First-principles data

La2CoSb3 in P21/m by r2SCAN+rVV10 → conventional cell volume 2033 Å³, number of atoms in the cell 72
wurtzite GaAs by GFN1-xTB (tight binding) → unit-cell volume (Z = 2) 96.36 Å³